First-principles data

crystal & space group & theory & remark & result \\
\hline
InBPAs & P3m1 & PET-OMAD-S (machine-learned potential) & - & cell volume (Z = 3) 214.7 Å³; volume per atom 17.89 Å³ \\
Cu2Ti3O7 & P21/c & DFT (r2SCAN) & - & cell volume 605.3 Å³; number of atoms in the cell 48 \\
L12 Pt3In & Pm-3m & DFT (PBEsol) & - & cell volume (Z = 1) 63.66 Å³ \\
Hf2FePtSb2 & No. 122 & DFT (r2SCAN) & - & cell volume (24 atoms) 476.6 Å³; volume per atom 19.86 Å³ \\
TaNb3 & Fm-3m & DFT (PBE) & - & cell volume 289.8 Å³; number of atoms in the cell 16; volume per atom 18.12 Å³ \\
ScRhZn2 & No. 225 & DFT (PBE) & - & cell volume (16 atoms) 248.5 Å³ \\
ScNi2 & No. 227 & DFT (r2SCAN) & - & cell volume 321.1 Å³; number of formula units Z 8 \\
Ni2Cu3Al5 & P4/mmm & SevenNet-l3i5 (machine-learned potential) & doubtful: it relaxed to a cell whose proportions differ from the given one's by over 8% & cell volume (10 atoms) 129.1 Å³ \\
HoPt3 & No. 221 & DFT (r2SCAN) & - & cell volume (Z = 1) 67.68 Å³ \\
Hf3Si & No. 82 & DFT (r2SCAN) & - & cell volume 634.9 Å³; number of atoms in the cell 32 \\
Na4AgAu & P4/mcc & DFT (r2SCAN) & - & cell volume (12 atoms) 308.0 Å³; volume per atom 25.67 Å³ \\
BaCuZnIn & No. 160 & BLYP & - & cell volume (hexagonal axes) 331.9 Å³; number of atoms in the cell 12; volume per atom 27.66 Å³ \\
Ag4TeSe5 & I4/m & WC & - & cell volume 419.6 Å³; number of formula units Z 2; volume per atom 20.98 Å³ \\
Co11Pb5 & No. 221 & SevenNet-0 (machine-learned potential) & - & cell volume (16 atoms) 236.5 Å³; volume per atom 14.78 Å³ \\
Pt5Rh & P4/mmm & LAK & - & cell volume (Z = 1) 94.80 Å³; volume per atom 15.80 Å³ \\
Tl2MoO6 & No. 14 & DFT (r2SCAN) & - & cell volume 484.6 Å³; number of atoms in the cell 36 \\
Zr2CuSb3 & No. 115 & HSEsol & - & cell volume 128.3 Å³; number of formula units Z 1 \\
HfTaWSb & Cmcm & r2SCAN+rVV10 & - & cell volume (Z = 4) 304.6 Å³; volume per atom 19.04 Å³ \\
CuGa5Se8 & No. 111 & PET-MAD-S 1.6 (machine-learned potential) & - & cell volume (Z = 1) 336.0 Å³ \\
Cd3O2Cl2 & No. 14 & DFT (PBEsol) & - & cell volume (14 atoms) 256.8 Å³ \\
Ag2BiGeTe4 & No. 121 & r2SCAN+rVV10 & - & cell volume 533.1 Å³; number of atoms in the cell 16 \\
ErFe2Si3 & No. 139 & DFT (PBE) & - & cell volume 363.1 Å³; number of atoms in the cell 24 \\
HfNi2Ru4Zn & No. 38 & MACE-MPA-0 (machine-learned potential) & - & cell volume 225.2 Å³; number of formula units Z 2 \\
Na3Hg6Sn4F23 & No. 1 & DFT (r2SCAN) & - & cell volume (Z = 1) 618.5 Å³ \\
La2GaCoO6 & No. 148 & hybrid DFT (HSE06) & - & cell volume (hexagonal axes) 337.9 Å³; number of formula units Z 3; volume per atom 11.26 Å³ \\
K2AuCuTe2 & P-6m2 & DFT (PBEsol) & - & cell volume 177.6 Å³; number of atoms in the cell 6 \\
Ta6O & No. 12 & BEEF-vdW & - & cell volume (Z = 2) 232.2 Å³; volume per atom 16.59 Å³ \\
BiCdO2Br & No. 63 & r2SCANh & - & cell volume 386.4 Å³; number of atoms in the cell 20 \\
Sc6SbSe5 & No. 12 & r2SCAN+rVV10 & - & cell volume (24 atoms) 503.3 Å³; volume per atom 20.97 Å³ \\
Pd2PtB2 & C2 & hybrid DFT (HSE06) & - & cell volume (20 atoms) 240.3 Å³ \\
zinc-blende CdS & F-43m & revTPSS & - & cell volume (Z = 4) 206.0 Å³ \\
ZnF2 & Pnma & DFT (r2SCAN) & - & cell volume (12 atoms) 145.0 Å³ \\